Calculated properties

We ran HSE06 on orthorhombic Ta3 V2 W1 [Cmmm] and found that its frequency of the lowest Γ-point optical mode (negative values denote imaginary frequencies) is 102.6 1/cm.
We ran HSE06 on tetragonal Sb1 Sc1 Sr1 [I4/mmm] and found that its frequency of the lowest Γ-point optical mode (negative values denote imaginary frequencies) is 74.10 1/cm.
We ran HSE06 on orthorhombic Cd1 Cu2 Ge1 S2 Te2 [Fmm2] and found that its frequency of the lowest Γ-point optical mode (negative values denote imaginary frequencies) is 46.83 1/cm.
We ran LDA on tetragonal Br4 Rb2 Te1 [I4/mmm] and found that its frequency of the lowest Γ-point optical mode (negative values denote imaginary frequencies) is 22.12 1/cm.
When monoclinic Cs4 H4 S3 Te1 [Cm] (on the lattice of Rb4H4TeS3) is calculated with MACE-MPA-0+D3(BJ) (machine-learned potential), the frequency of the lowest Γ-point optical mode (negative values denote imaginary frequencies) is -267.6 1/cm.
When cubic nickel disilicide [Fm-3m] (-0.75% biaxial strain in the (110) plane) is calculated with r2SCAN, the frequency of the lowest Γ-point optical mode (negative values denote imaginary frequencies) is 317.4 1/cm, the electron-phonon coupling strength λ is 0.270 and the electronic mean free path ℓ at 300 K is 14.10 nm.
We ran HSE06 on YAg2GaS4 [I-4] (on the lattice of ScAg2GaS4) and found that its frequency of the lowest Γ-point optical mode (negative values denote imaginary frequencies) is 20.08 1/cm.
We ran PET-OMAD-S (machine-learned potential) on monoclinic Pb2 S1 Se2 Sn2 Te1 [Cm] (+0.8% uniaxial strain along [010]) and found that its frequency of the lowest Γ-point optical mode (negative values denote imaginary frequencies) is 26.43 1/cm.
When tetragonal S2 Se3 Zn5 [I-4m2] is calculated with r2SCAN, the frequency of the lowest Γ-point optical mode (negative values denote imaginary frequencies) is 56.87 1/cm, the average lattice thermal conductivity at 300 K is 14.87 W m⁻¹ K⁻¹, the κL perpendicular to c at 300 K is 16.56 W m⁻¹ K⁻¹ and the orientation-averaged phonon thermal conductivity at 300 K for isotopically pure material is 15.53 W m⁻¹ K⁻¹.
When tetragonal Au3 Hf2 Rh1 [P4mm] (-0.5% uniaxial strain along [110]) is calculated with PBEsol, the frequency of the lowest Γ-point optical mode (negative values denote imaginary frequencies) is 70.73 1/cm.
We ran MACE-MPA-0+D3(BJ) (machine-learned potential) on β-mercury(II) iodide (at 0.5 GPa) and found that its frequency of the lowest Γ-point optical mode (negative values denote imaginary frequencies) is 13.57 1/cm.
We ran PBEsol on trigonal Li2 Mg2 P4 Sr3 [P-3m1] and found that its frequency of the lowest Γ-point optical mode (negative values denote imaginary frequencies) is 71.67 1/cm.